DFT results

We ran r2SCAN+rVV10 on CHfV₂ (No. 129) and found that its magnetic moment per formula unit is 0.00 μB.
When NiPd (No. 164) is calculated with vdW-DF2 (remark: another spin order may be lower), the total spin moment is 1.00 μB per formula unit.
When CuKS (No. 155) is calculated with r2SCAN+rVV10, the total spin moment is 0.00 μB per formula unit.
When Cd₂₃Mg₈Se₃₂Zn (No. 111) is calculated with HSEsol, the total magnetic moment is 0.00 μB/formula unit.
We ran r²SCAN on Sc5Si2S3 (Pmmn) and found that its magnetic moment is 0.00 μB per formula unit.
When Al₂B₂Li₃Sc₂ (No. 187) is calculated with GGA-PBE, the total spin moment per formula unit is 0.00 μB.
We ran r²SCAN on AsBe₃P (No. 24) and found that its magnetic moment is 0.00 μB per formula unit.
We ran r²SCAN on B₆Co₂₁Cr₂ (No. 225) and found that its magnetic moment is 23.67 μB/formula unit.
When V₂O₅ (vanadia) (No. 76) is calculated with r2SCAN+U, the net moment per formula unit is 0.00 μB.
When Au₂CsZn₂ (No. 139) is calculated with r2SCAN+rVV10, the net magnetic moment per f.u. is 0.00 Bohr magnetons.
We ran r2SCAN+U+rVV10 on Ag2Mn(CO3)2 (R-3) and found that its magnetic moment per formula unit is 0.00 μB.
We ran MN15-L on Al₅CoNi₄ (No. 156) (remark: another spin order may be lower) and found that its total moment μ_tot is 2.54 μB per formula unit.
When PtReS₃Se (No. 156) is calculated with HSE (remark: another spin order may be lower), the total magnetic moment per formula unit is 0.97 μB.
We ran GGA-PBE on HfIrTa (No. 129) and found that its magnetic moment is 0.00 μB per formula unit.
When Ti2Rh5ZnB2 (P4/mbm) is calculated with r²SCAN, the net magnetic moment is 0.00 μB per formula unit.
We ran r2SCAN+rVV10 on Mn₃O₆Re (No. 14) and found that its magnetic moment per formula unit is 0.92 μB.